- (101) tetragonal Fe2MnF8 surface (No. 121), 4.3 Å slab: GGA-PBEsol (remark: not the ground state) density of states N(E) averaged over approximately EF ± 0.2 eV 0.542 states/eV per atom, spin polarization near EF -24.59 %, maximum site-projected spin moment 3.592 Bohr magnetons